compound & symmetry & case & method & remark & result \\
\hline
CuAl3P2Se2 & P-4m2 & - & AMSET (on r2SCAN's bands) & - & μ$_{e}$ in the photovoltaic cell 201.5 cm²/Vs; hole mobility (μ$_{h}$) of the cell's absorber 28.0 cm²/Vs \\
ordered Mo$_{2}$Si$_{0.5}$Ge$_{0.5}$ & Pmc2$_{1}$ & - & MACE-MPA-0 (machine-learned potential) & - & modulus of rigidity (Hill average) 66.91 GPa; modulus of elasticity (Hill average) 183.5 GPa; VRH Poisson's ratio 0.372; polycrystalline P-wave velocity 6.006 km/s; polycrystalline transverse sound velocity 2.715 km/s; θ$_{D}$ from elastic constants 371.4 K \\
Sc$_{4}$PtSe$_{2}$S & P2/m & - & r2SCAN & - & enthalpy of formation -1.7 eV per atom \\
CeRu2Si2 & I4/mmm & - & r2SCAN & - & ε″ (interband, 3 eV) 11; ε″ (interband, 5 eV) 10 \\
Cu$_{3}$RbSe$_{2}$ & P$\bar{3}$m1 & - & GW (G0W0 from r2SCAN) & - & calculated VBM–CBM gap 1.9 eV \\
beta-Ga$_{2}$O$_{3}$ & - & $\mathrm{As_{i}}$ center & HSE06 & further charges may be stable & (+5/+3) charge transition level above the VBM 2.01 eV; (+5/+3) charge transition level below the CBM 2.19 eV; (+3/+1) charge transition level above the VBM 2.83 eV; (+3/+1) charge transition level below the CBM 1.38 eV \\
MnCsSbS$_{3}$ & Cmcm & - & r2SCAN+rVV10 & - & hull distance 65 meV per atom; E$_{coh}$ 3.61 eV per atom; mass per unit volume 4.11 g/cm³; ΔE$_{f}$ with SOC -0.897 eV per atom \\
Ti2CoRhCu2 & C2/m & 2 + 2 superlattice & r2SCAN & - & enthalpy of formation -0.4 eV per atom \\
BaCu$_{2}$As$_{2}$O$_{8}$ & P$\bar{1}$ & - & HSE06 & - & magnitude of the largest Cu magnetic moment within atomic spheres 0.75 μB \\
CuGaTeS & Cc & - & r2SCAN & - & root mean square displacement (RMSD) of Cu along the crystallographic a axis at 298 K 0.122 Å; Cu rms displacement from equilibrium along b, ⟨u_b²⟩^(1/2), at 298 K 0.121 Å; root-mean-square displacement of copper along the c axis at 298 K 0.120 Å; root mean square displacement (RMSD) of Ga along the crystallographic a axis at 298 K 0.099 Å; Ga rms displacement from equilibrium along b, ⟨u_b²⟩^(1/2), at 298 K 0.098 Å; root-mean-square displacement of gallium along the c axis at 298 K 0.096 Å \\
BiBa$_{4}$SbO & I4mm & holes & HSE06 + SOC & - & S (900 K, doping 1e+18 cm⁻³) 387 uV/K; S (900 K, doping 1e+19 cm⁻³) 320 uV/K; S (900 K, doping 1e+20 cm⁻³) 147 uV/K; S (900 K, doping 1e+21 cm⁻³) 65 uV/K \\
IrFeCaP$_{2}$ & I$\bar{4}$m2 & - & r2SCAN & - & plasma energy 2.49 eV; Fermi velocity v$_{F}$ (rms) 2.58 ×10⁵ m/s; λ × ρ$_{0}$ 22.1 ×10⁻¹⁶ Ω m²; ω$_{p}$,min 2.27 eV; maximum plasma frequency 2.89 eV; resistivity–mean free path product along the best axis 18.2 ×10⁻¹⁶ Ω m² \\
LaYRu2Si2 & P4mm & - & r2SCAN & - & average Bader volume of La 24.9 Å³; average Bader volume of Y 18.2 Å³; average Bader volume of Ru 19.1 Å³; average Bader volume of Si 20.7 Å³ \\
BaO$_{2}$ (001)/BaSnO$_{3}$ (100) & - & - & r2SCAN+rVV10 with HSE06 band edges & - & valence band offset ΔE$_{v}$ (positive if lower in BaSnO$_{3}$) 0.694 eV; conduction band offset ΔE$_{c}$ (positive if lower in BaSnO$_{3}$) 1.97 eV \\
NbTiMgTlNaTe$_{5}$ & Pm & - & r2SCAN & - & bulk modulus B$_{0}$ 41 GPa \\
CuSc$_{2}$Ge & P2$_{1}$/m & - & r2SCAN & - & mean formation energy of a set of vacancies 1.53 eV \\
Ir$_{7}$W & Fm$\bar{3}$m & - & LDA & - & enthalpy of formation -0.1 eV per atom \\
TiMn$_{7}$Ca$_{5}$Sr$_{3}$O$_{24}$ & Cm & - & r2SCAN+U & - & minimum manganese–oxygen bond distance d$_{min}$ 1.86 Å; minimum titanium–oxygen bond distance d$_{min}$ 1.89 Å; minimum calcium–oxygen bond distance d$_{min}$ 2.35 Å; minimum strontium–oxygen bond distance d$_{min}$ 2.52 Å \\
K$_{4}$TeO$_{5}$ & I4 & - & r2SCAN + SOC & - & r2SCAN gap with SOC 2.35 eV \\
SnZr$_{2}$C MAX phase & - & - & isotropic Eliashberg theory in r2SCAN & - & superconducting critical temperature T$_{c}$ from the isotropic Eliashberg equations 0.1 K \\
Na2PuAgSb2 & Pmc21 & - & r2SCAN+rVV10 & - & Fermi-level DOS including spin-orbit effects 0.11 per eV per atom \\
NbInBaO$_{5}$ & C2/c & - & r2SCAN & - & hole mass 6° off the ab-plane normal 2.1 m0; hole eff. mass (b direction) 6.1 m0; valence-band hole effective mass at an angle of 6° to a 6.4 m0 \\
In$_{2}$Pd$_{2}$NiMg$_{5}$ & P4/mbm & - & r2SCAN & - & enthalpy of formation -0.3 eV per atom \\
MgS & P6$_{3}$mc & $\mathrm{As_{S}}$ center (site 2 of 3), 1 out of 24 & r2SCAN+rVV10 & - & total magnetization of the cell 1 μB; largest on-site spin moment 0.342 μB \\